When Li5NBr2 (space group Immm) is calculated with r²SCAN, the unit cell volume is 274.7 Å³ and the number of atoms in the cell is 16.
We ran PBEsol on Mo<sub>3</sub>NbTa<sub>2</sub> (space group #123) and found that its unit cell volume is 97.80 Å³ and its number of atoms in the cell is 6.
We ran PET-OMat-S+D3(BJ) (machine-learned potential) on SnHfO<sub>4</sub> (space group #65) and found that its unit cell volume is 150.0 Å³ and its number of formula units Z is 2.
When NiAs-type PtSn (space group P63/mmc) is calculated with MS-B86bl, the unit cell volume (Z = 2) is 80.39 Å³.
When GaPdHf (space group #187) is calculated with r²SCAN, the unit cell volume (Z = 1) is 50.94 Å³.
When CdTe (space group P6422) is calculated with r2SCAN+rVV10, the unit cell volume is 184.9 Å³, the number of atoms in the cell is 6 and the volume per atom is 30.82 Å³.
When AuHfTi (space group #129) is calculated with HISS+SOC, the unit cell volume is 112.5 Å³ and the number of atoms in the cell is 6.
We ran MACE-MPA-0 (machine-learned potential) on NbZrPb<sub>2</sub>O<sub>6</sub> (space group #99) and found that its unit cell volume is 148.6 Å³ and its number of atoms in the cell is 10.
We ran r2SCAN+rVV10 on Sn<sub>3</sub>Mg<sub>3</sub>Sb<sub>2</sub>I<sub>12</sub> (space group #156) and found that its unit cell volume is 739.2 Å³ and its number of atoms in the cell is 20.
We ran PBE+U on Tb2Tl2V2O7 (space group P-3m1) and found that its unit cell volume is 223.6 Å³ and its number of atoms in the cell is 13.
We ran r²SCAN on PbCa<sub>3</sub>Se<sub>4</sub> (space group #47) and found that its unit cell volume is 217.0 Å³ and its number of formula units Z is 1.
We ran PBEsol on Zn<sub>4</sub>CdAu<sub>2</sub>Co (space group #166) and found that its unit cell volume (hexagonal axes, 24 atoms) is 354.6 Å³.
When Pt<sub>2</sub>MgGe (space group #62) is calculated with r2SCAN+rVV10, the unit cell volume (Z = 4) is 261.6 Å³.
When Mn3SbO6 (space group P1) is calculated with r2SCAN+U, the unit cell volume is 115.0 Å³, the number of atoms in the cell is 10 and the volume per atom is 11.50 Å³.
We ran PBE on Ge and found that its unit cell volume (8 atoms) is 191.0 Å³ and its volume per atom is 23.87 Å³.
We ran LDA on Mg3Se2Te (space group Imm2) and found that its unit cell volume (12 atoms) is 329.3 Å³.
We ran SevenNet-0 (machine-learned potential) on WSnO<sub>5</sub> (space group #6) and found that its unit cell volume (7 atoms) is 99.92 Å³.
We ran PBEsol on B1 TbAs and found that its unit cell volume is 191.0 Å³ and its number of formula units Z is 4.
We ran PET-MAD-S 1.6 (machine-learned potential) on Zr2Ru6C (space group Fm-3m) and found that its unit cell volume is 512.9 Å³, its number of atoms in the cell is 36 and its volume per atom is 14.25 Å³.
When CuRh<sub>2</sub>Si<sub>2</sub> (space group #127) is calculated with PBEsol, the unit cell volume is 129.6 Å³ and the number of atoms in the cell is 10.
When TmMn4Ge2 (space group P42/mnm) is calculated with r²SCAN, the unit cell volume is 232.4 Å³ and the number of formula units Z is 2.
We ran revPBE on Ag<sub>2</sub>Sc (space group #139) and found that its unit cell volume (6 atoms) is 117.3 Å³.
We ran r²SCAN on FeCrP<sub>2</sub> (space group #194) and found that its unit cell volume (8 atoms) is 98.08 Å³ and its volume per atom is 12.26 Å³.
We ran r2SCAN+rVV10 on Ga<sub>2</sub>Sr<sub>2</sub>O<sub>5</sub> (space group #61) and found that its unit cell volume (72 atoms) is 995.0 Å³.
We ran r2SCAN+rVV10 on SnSe<sub>2</sub> (space group #142) and found that its unit cell volume is 2894 Å³, its number of formula units Z is 32 and its volume per atom is 30.15 Å³.
We ran r²SCAN on NiMn<sub>3</sub>N antiperovskite and found that its unit cell volume (Z = 1) is 58.40 Å³ and its volume per atom is 11.68 Å³.
We ran r2SCAN+rVV10 on alpha-NF<sub>3</sub> and found that its unit cell volume is 206.6 Å³ and its number of atoms in the cell is 16.
We ran r²SCAN on ordered Ba<sub>0.5</sub>Sr<sub>0.5</sub>HgPb (space group #156) and found that its unit cell volume (6 atoms) is 193.6 Å³ and its volume per atom is 32.26 Å³.
When Zn<sub>3</sub>Pt<sub>3</sub>Sc<sub>2</sub>Zr (space group #38) is calculated with BEEF-vdW, the unit cell volume (18 atoms) is 321.4 Å³.
We ran r²SCAN on wurtzite MgS and found that its unit cell volume is 90.29 Å³, its number of atoms in the cell is 4 and its volume per atom is 22.57 Å³.
When Ga<sub>2</sub>NI (space group #187) is calculated with vdW-DF, the unit cell volume (8 atoms) is 198.5 Å³ and the volume per atom is 24.81 Å³.
We ran HSE06+D3 on ZnKHF<sub>2</sub> (space group #123) and found that its unit cell volume (5 atoms) is 61.80 Å³ and its volume per atom is 12.36 Å³.